DFT results

Mg2OS [Pmmn] by DFT (r2SCAN) => conventional cell volume (8 atoms) 110.9 Å³
C5H4CoNO3P [P21/c] by r²SCAN+rVV10 => cell volume V 630.6 Å³, number of atoms in the cell 60, volume per atom 10.51 Å³
TlScGeBr6 [P312] by hybrid DFT (HSE06) => conventional cell volume (Z = 1) 320.8 Å³
Zn5CuPt2 [I4/mmm] by r²SCAN+rVV10 => unit-cell volume (16 atoms) 216.3 Å³, volume per atom 13.52 Å³
Pd4PtCo4Fe3 [Pmm2] by DFT (PBEsol) => cell volume 151.1 Å³, number of formula units Z 1
PtHgF4 [I4/mcm] by DFT (r2SCAN) => conventional cell volume (24 atoms) 339.1 Å³
BaPtAg [P-6m2] by DFT (r2SCAN) => volume of the unit cell 81.93 Å³, number of atoms in the cell 3
LaCl [R-3m] by r²SCAN+D3(BJ) => cell volume (hexagonal axes, Z = 6) 391.3 Å³
NaLiBe2F6 [Pbca] by DFT (r2SCAN) => conventional cell volume 789.6 Å³, number of atoms in the cell 80
TiBaO3 [P63/mmc] by LDA+SOC => unit cell volume (Z = 2) 137.5 Å³
CsAgO [I4/mmm] by DFT (PBEsol) => unit-cell volume (24 atoms) 630.9 Å³
Bi7Cu8Ga(P2Se6)8 [C2] by HSE06+D3 => cell volume V 3701 Å³, number of formula units Z 2, volume per atom 23.13 Å³
SnBaSSe [Pmm2] by hybrid DFT (HSE06) => unit cell volume 127.6 Å³, number of atoms in the cell 4
chalcanthite (CuSO4·5H2O) by LAK => conventional cell volume 356.6 Å³, number of atoms in the cell 42
MoOS [P4/nmm] by PBEsol+U (remark: doubtful: it relaxed to a cell whose proportions differ from the given one's by over 8%) => volume of the conventional unit cell (6 atoms) 85.32 Å³
BiRhSc [P-62c] by DFT (r2SCAN) => unit cell volume 363.6 Å³, number of formula units Z 6